First-principles data

Calculations on Cl_Se in silver hexaselenohypodiphosphate (P2₁2₁2₁, No. 19) (Wyckoff position 4a (0.24, 0.2, 0.79)) with r2SCAN with HSE06 band edges (remark: further charges may be stable) yield a (+/-) transition level above the valence band of 0.72 eV and a (+/-) transition level below the conduction band of 1.15 eV.

Calculations on interstitial H in Ba3Zr2O7 (I4/mmm) with HSE06 yield a (+/-) transition level above the valence band of 3.36 eV and a (+/-) transition level below the conduction band of 1.32 eV.

With HSE06, we obtain for C on O's site in SiO2 (I-42d) a (2+/+) double donor level above the valence band of 0.51 eV, a (2+/+) double donor level below the conduction band of 7.20 eV, a (+/0) donor level above the valence band of 1.33 eV, a (+/0) donor level below the conduction band of 6.38 eV, a (0/-) acceptor level above the valence band of 5.43 eV and a (0/-) acceptor level below the conduction band of 2.28 eV.

Calculations on Va_O in cubic barium stannate (Pm3̄m, No. 221) with DD-RSH-CAM (remark: further charges may be stable) yield a (2+/+) double donor level above the valence band of 3.26 eV, a (2+/+) double donor level below the conduction band of 0.44 eV, a (+/0) donor level above the valence band of 3.38 eV and a (+/0) donor level below the conduction band of 0.33 eV.

Calculations on Va_Cd in cubic cadmium telluride with r2SCAN+rVV10 with HSE06 band edges yield a (-/2-) double acceptor level above the valence band of 0.63 eV and a (-/2-) double acceptor level below the conduction band of 0.95 eV.

With r2SCAN with HSE06 band edges, we obtain for Sb_Ge in Ga₂SrGe₂O₈ (P2₁/c, No. 14) (Wyckoff position 4e at (0.44, 0.7, 0.06)) a (+/0) donor level above the valence band of 3.49 eV, a (+/0) donor level below the conduction band of 1.66 eV, a (0/-) acceptor level above the valence band of 3.89 eV and a (0/-) acceptor level below the conduction band of 1.26 eV.

Calculations on F on Se's site in Cu2Al2SeS3 (C2) with r2SCAN with HSE06 band edges yield a (+/-) transition level above the valence band of 2.08 eV and a (+/-) transition level below the conduction band of 0.77 eV.

With r2SCAN+rVV10 with HSE06 band edges, we obtain for As_Ge in Ba₂GeSb₄S₁₀ (P4₂/mbc, No. 135) a (+/-) transition level above the valence band of 1.16 eV and a (+/-) transition level below the conduction band of 0.70 eV.

With PBE0, we obtain for a nearest-neighbor In_Hf–Cuᵢ pair in monoclinic hafnium oxide (remark: the host may rearrange around In_Hf–Cu_i(-2)) a (0/2-) transition level above the valence band of 5.40 eV.

With r2SCAN with HSE06 band edges, we obtain for In vacancy in InGaO3 (R-3) (remark: further charges may be stable) a (2+/+) double donor level above the valence band of 1.26 eV, a (2+/+) double donor level below the conduction band of 2.16 eV, a (+/2-) transition level above the valence band of 1.70 eV, a (+/2-) transition level below the conduction band of 1.71 eV, a (2-/3-) triple acceptor level above the valence band of 2.27 eV and a (2-/3-) triple acceptor level below the conduction band of 1.15 eV.

With DD-RSH-CAM, we obtain for Ba_Cs in Ti₇LiCs₃O₁₆ (P1, No. 1) (Wyckoff position 1a (0.69, 0.32, 1.02)) (remark: further charges may be stable) a (+/0) donor level above the valence band of 4.51 eV.

With HSE06, we obtain for Ge_B in K₄B₁₀O₁₉H₄ (C2/c, No. 15) (8f lattice site located at 0.04, 0.34, 0.83) a (+/-) transition level above the valence band of 4.39 eV and a (+/-) transition level below the conduction band of 2.62 eV.